Crystal, Symmetry, Method, Result
Ga₂Y₄Si₅, "P2/m, No. 10", r²SCAN, distance to the convex hull 39 meV/atom; cohesive energy (E_coh) 4.84 eV/atom; D(E_F) 0.25 per eV per atom; bare electronic specific heat coefficient γ 6.5 mJ/(mol K²); density 4.76 g/cm³
NbTa₃Te₈, "R3̄m, No. 166", r2SCAN+rVV10, distance to the convex hull 40 meV/atom; cohesive energy (E_coh) 4.74 eV/atom; D(E_F) 0.64 per eV per atom; bare electronic specific heat coefficient γ 18.0 mJ/(mol K²); density 8.31 g/cm³; ΔH_f (incl. SOC) -0.413 eV/atom
ZnIrW, "P4/nmm, No. 129", r²SCAN, distance to the convex hull 47 meV/atom; cohesive energy (E_coh) 5.73 eV/atom; D(E_F) 0.31 per eV per atom; bare electronic specific heat coefficient γ 2.16 mJ/(mol K²); density 16.81 g/cm³; ΔH_f (incl. SOC) -0.197 eV/atom
Ag₃SbTe₄, "Pmn2₁, No. 31", r2SCAN+rVV10, distance to the convex hull 83 meV/atom; cohesive energy (E_coh) 2.79 eV/atom; D(E_F) 0.03 per eV per atom; bare electronic specific heat coefficient γ 0.56 mJ/(mol K²); density 6.12 g/cm³; ΔH_f (incl. SOC) -0.002 eV/atom
MnW₂VB₄, "Pmm2, No. 25", r²SCAN, distance to the convex hull 18 meV/atom; cohesive energy (E_coh) 6.63 eV/atom; D(E_F) 0.33 per eV per atom; bare electronic specific heat coefficient γ 6.24 mJ/(mol K²); density 11.15 g/cm³; ΔH_f (incl. SOC) -0.538 eV/atom
In₂NiSr₆, "P2₁/c, No. 14", r²SCAN, distance to the convex hull 115 meV/atom; cohesive energy (E_coh) 2.45 eV/atom; D(E_F) 0.61 per eV per atom; bare electronic specific heat coefficient γ 12.87 mJ/(mol K²); density 3.85 g/cm³
InPd₆Fe, "P4/mmm, No. 123", r²SCAN, distance to the convex hull 17 meV/atom; cohesive energy (E_coh) 4.27 eV/atom; D(E_F) 0.58 per eV per atom; bare electronic specific heat coefficient γ 10.96 mJ/(mol K²); density 11.06 g/cm³
Zr4W2Al3C3, C2/c, r²SCAN, distance to the convex hull 75 meV/atom; cohesive energy (E_coh) 6.63 eV/atom; D(E_F) 0.32 per eV per atom; bare electronic specific heat coefficient γ 9.0 mJ/(mol K²); density 7.62 g/cm³; ΔH_f (incl. SOC) -0.598 eV/atom
PdGa4, P-421c, r²SCAN, distance to the convex hull 113 meV/atom; cohesive energy (E_coh) 3.26 eV/atom; D(E_F) 0.33 per eV per atom; bare electronic specific heat coefficient γ 3.90 mJ/(mol K²); density 7.53 g/cm³
Mo₁₅Ta, "Pm3̄m, No. 221", r²SCAN, distance to the convex hull 0.0 meV/atom; cohesive energy (E_coh) 5.81 eV/atom; D(E_F) 0.45 per eV per atom; bare electronic specific heat coefficient γ 17.1 mJ/(mol K²); density 10.67 g/cm³; ΔH_f (incl. SOC) -0.037 eV/atom
CoPt₂Ge, "Fmmm, No. 69", r²SCAN, distance to the convex hull 90 meV/atom; cohesive energy (E_coh) 5.23 eV/atom; D(E_F) 0.22 per eV per atom; bare electronic specific heat coefficient γ 2.08 mJ/(mol K²); density 15.36 g/cm³; ΔH_f (incl. SOC) -0.216 eV/atom
Sc₆TeSe₃, "P2₁/m, No. 11", r²SCAN, distance to the convex hull 89 meV/atom; cohesive energy (E_coh) 4.69 eV/atom; D(E_F) 0.47 per eV per atom; bare electronic specific heat coefficient γ 11.2 mJ/(mol K²); density 4.71 g/cm³; ΔH_f (incl. SOC) -1.288 eV/atom
RuAg₃Cl₈, "R3̄m, No. 166", r2SCAN+rVV10, distance to the convex hull 1 meV/atom; cohesive energy (E_coh) 2.94 eV/atom; D(E_F) 0.22 per eV per atom; bare electronic specific heat coefficient γ 6.1 mJ/(mol K²); density 4.17 g/cm³
Ga₂Co₃MnV₂, "Pn3̄m, No. 224", r²SCAN, distance to the convex hull 39 meV/atom; cohesive energy (E_coh) 4.33 eV/atom; D(E_F) 0.27 per eV per atom; bare electronic specific heat coefficient γ 5.12 mJ/(mol K²); density 8.27 g/cm³
Dy2Rh3Si5, C2/c, r²SCAN, distance to the convex hull 0.0 meV/atom; D(E_F) 0.37 per eV per atom; bare electronic specific heat coefficient γ 8.8 mJ/(mol K²); density 7.94 g/cm³
In₃Pd₄La₂, "Cmce, No. 64", r²SCAN, distance to the convex hull 34 meV/atom; cohesive energy (E_coh) 4.29 eV/atom; D(E_F) 0.63 per eV per atom; bare electronic specific heat coefficient γ 13.41 mJ/(mol K²); density 8.92 g/cm³
InZn₂PdSc₄, "R3̄m, No. 166", r²SCAN, distance to the convex hull 26 meV/atom; cohesive energy (E_coh) 3.75 eV/atom; D(E_F) 0.58 per eV per atom; bare electronic specific heat coefficient γ 10.96 mJ/(mol K²); density 5.72 g/cm³
PdCo₂Nb₂Ti₅, "P4/mbm, No. 127", r²SCAN, distance to the convex hull 119 meV/atom; cohesive energy (E_coh) 5.16 eV/atom; D(E_F) 0.77 per eV per atom; bare electronic specific heat coefficient γ 18.1 mJ/(mol K²); density 6.83 g/cm³
Cd₂RbCs₃F₉, "P3̄m1, No. 164", r²SCAN, distance to the convex hull 20 meV/atom; cohesive energy (E_coh) 3.45 eV/atom; D(E_F) 0.28 per eV per atom; bare electronic specific heat coefficient γ 9.8 mJ/(mol K²); density 4.88 g/cm³
Mn₂WV₃, "P4/mmm, No. 123", r²SCAN, distance to the convex hull 30 meV/atom; cohesive energy (E_coh) 4.89 eV/atom; D(E_F) 0.36 per eV per atom; bare electronic specific heat coefficient γ 5.10 mJ/(mol K²); density 9.01 g/cm³; ΔH_f (incl. SOC) -0.143 eV/atom
Al₂Au₂La, "P4/nmm, No. 129", r²SCAN, distance to the convex hull 0.0 meV/atom; cohesive energy (E_coh) 4.42 eV/atom; D(E_F) 0.54 per eV per atom; bare electronic specific heat coefficient γ 6.30 mJ/(mol K²); density 9.37 g/cm³; ΔH_f (incl. SOC) -0.865 eV/atom
GaNiSrBa, "R3m, No. 160", r2SCAN+rVV10, distance to the convex hull 61 meV/atom; cohesive energy (E_coh) 3.27 eV/atom; D(E_F) 1.17 per eV per atom; bare electronic specific heat coefficient γ 11.04 mJ/(mol K²); density 4.39 g/cm³
TiTa2NbB4, Pmm2, r²SCAN, distance to the convex hull 0.0 meV/atom; cohesive energy (E_coh) 7.37 eV/atom; D(E_F) 0.23 per eV per atom; bare electronic specific heat coefficient γ 4.40 mJ/(mol K²); density 10.22 g/cm³; ΔH_f (incl. SOC) -0.897 eV/atom
MgTiAl2, P4/mmm, r²SCAN, distance to the convex hull 83 meV/atom; cohesive energy (E_coh) 3.67 eV/atom; D(E_F) 0.26 per eV per atom; bare electronic specific heat coefficient γ 2.48 mJ/(mol K²); density 3.12 g/cm³